Simulation summary

Within DD-RSH-CAM, an interstitial hydrogen atom in Ba(BF$_4$)$_2$ (C2/m) is found to have a transition level (+/-) above E$_v$ of 9.69 eV and a transition level (+/-) below E$_c$ of 5.61 eV.
A nitrogen substitutional on sulfur in kesterite-type Cu$_2$ZnSnS$_4$ was studied in r2SCAN with HSE06 band edges, where its acceptor ionization energy (0/-) equals 0.07 eV and its acceptor level (0/-) below E$_c$ equals 1.24 eV.
An antimony substitutional on tellurium in pyrite-type MgTe$_2$ was studied in r2SCAN+rVV10 with HSE06 band edges (remark: further charges may be stable), where its acceptor ionization energy (0/-) equals 0.42 eV and its acceptor level (0/-) below E$_c$ equals 1.40 eV.
A nitrogen substitutional on oxygen in Zn$_3$BeO$_4$ (Pmn2$_1$) (on the 4b lattice site at 0.22, 0.68, 0.6) was studied in r2SCAN with HSE06 band edges, where its double donor level (2+/+) above E$_v$ equals 0.09 eV, its double donor level (2+/+) below E$_c$ equals 3.39 eV, its donor level (+/0) above E$_v$ equals 0.86 eV, its donor ionization energy (+/0) equals 2.62 eV, its acceptor ionization energy (0/-) equals 1.84 eV and its acceptor level (0/-) below E$_c$ equals 1.65 eV.
Within DD-RSH-CAM, a nitrogen vacancy defect in Ba$_3$P$_6$O$_6$N$_8$ (P-3) (at (x, y, z) = (0.02, 0.33, 0.4), Wyckoff 6g) (remark: further charges may be stable) is found to have a transition level (+/-) above E$_v$ of 3.84 eV, a transition level (+/-) below E$_c$ of 3.59 eV, a double acceptor level (-/2-) above E$_v$ of 5.45 eV, a double acceptor level (-/2-) below E$_c$ of 1.98 eV, a triple acceptor level (2-/3-) above E$_v$ of 6.02 eV and a triple acceptor level (2-/3-) below E$_c$ of 1.41 eV.
Within r2SCAN+rVV10 with HSE06 band edges, a tellurium vacancy defect in Ba$_2$CaTe$_3$ (P-3m1) (2d position, fractional coordinates 1/3, 2/3, 0.86) (remark: further charges may be stable) is found to have a double donor level (2+/+) above E$_v$ of 1.09 eV, a double donor level (2+/+) below E$_c$ of 1.09 eV, a donor level (+/0) above E$_v$ of 2.10 eV and a donor ionization energy (+/0) of 0.08 eV.
Within HSE06 hybrid DFT, a vanadium substitutional on bismuth in BiAsO$_4$ (P2$_1$/c) is found to have a transition level (3-/4-) above E$_v$ of 4.37 eV and a transition level (3-/4-) below E$_c$ of 0.45 eV.
An antimony substitutional on tellurium in CoGeTe (Pbca) was studied in HSE06 hybrid DFT, where its acceptor ionization energy (0/-) equals 0.00 eV and its acceptor level (0/-) below E$_c$ equals 0.79 eV.